First-principles data

Formula  Symmetry  System  Method  Remark  Result
MnWYSi2  No. 119  -  r2SCAN  -  electric field gradient Vzz at Y -5.52 ×10²¹ V/m²; Y-site field-gradient asymmetry parameter 0.00; electric field gradient Vzz at W -10.4 ×10²¹ V/m²; W-site field-gradient asymmetry parameter 0.00; electric field gradient Vzz at Mn 4.64 ×10²¹ V/m²; Mn-site field-gradient asymmetry parameter 0.00
wurtzstannite copper zinc germanium sulfide  -  -  TASK  -  effective mass of electrons 0.29 m₀
TiTa3Nb2N6  R32  -  r2SCAN+SOC  -  ΔHf -1.4 eV atom⁻¹
glaserite-type V2LuK3O8  -  -  r2SCAN  -  K 3p orbital occupancy per atom 6.0; centre of gravity of the occupied K 3p states with respect to the top of the valence band -11.36 eV; Lu 5d orbital occupancy per atom 1.2; centre of gravity of the occupied Lu 5d states with respect to the top of the valence band -2.58 eV; Lu 4f orbital occupancy per atom 14; centre of gravity of the occupied Lu 4f states with respect to the top of the valence band -1.37 eV
Sr5P3F  No. 193  -  r2SCAN+rVV10 and r2SCAN  -  wavenumber of the most intense Raman band 251 cm⁻¹; strongest Raman peak area as % of total spectral area 45; differential Raman cross section per unit volume of the strongest line 1400 ×10⁻⁹ per cm per sr; total Raman scattering efficiency 3100 ×10⁻⁹ per cm per sr; orientationally averaged clamped-ion permittivity 6.99
wurtzite magnesium selenide  No. 186  XPS Se 3d signal, reference: 2H-NbSe2, in space group 194  r2SCAN  -  binding energy relative to the valence band maximum 52.64 eV; core-level shift (CLS) -0.46 eV; core-level shift excluding final-state screening -1.80 eV; relaxation contribution to the binding energy shift 1.34 eV
In2Te2S  No. 44  -  Boltzmann equation in r2SCAN+rVV10  -  off-diagonal share of the lattice thermal conductivity at 300 K from r2SCAN Boltzmann transport 1.51 %; highest-to-lowest directional ratio of lattice thermal conductivity κl at 300 K obtained by solving the BTE with r2SCAN force constants 2.57; worst-direction phonon thermal conductivity kph at 300 K (Boltzmann transport, r2SCAN) 1.72 W/mK; average phonon broadening relative to mode frequency at 300 K from the BTE with the r2SCAN functional 2.03 %; average κ_lat (r2SCAN+vdW, 300 K) 2.93 W/mK
TeSe  No. 1  +0.5% uniaxial strain along [100]  rev-vdW-DF2  doubtful: it relaxed to a cell whose proportions differ from the given one's by over 8%  energy relative to the unstrained structure 0.043 meV/atom; tension-positive uniaxial stress 0.129 GPa
Al7P2As4Sb  No. 160  -  PET-OMAD-S (machine-learned potential)  -  lowest Γ-point phonon frequency excluding acoustic modes (imaginary reported as negative) 35.67 cm⁻¹; directionally averaged lattice thermal conductivity κL at 300 K 24.28 W/mK; in-plane (⊥ c) lattice thermal conductivity at 300 K 28.91 W/mK; lattice thermal conductivity κL along c at 300 K 15.02 W/mK; Tr(κL)/3 at 300 K with zero isotopic mass variance 24.38 W/mK
Nb2YbNa2O7  No. 44  -  r2SCAN  -  local magnetic moment on Yb 0.28 Bohr magnetons
TlSmTe2  R-3m  -  r2SCAN+rVV10  -  ab-plane hole mass 0.25 m₀; hole effective mass along the c axis 0.18 m₀
Ir(SH)Se  P3m1  193Ir Mössbauer spectrum  r2SCAN+rVV10  -  Ir IS vs. Ir metal -0.58 mm/s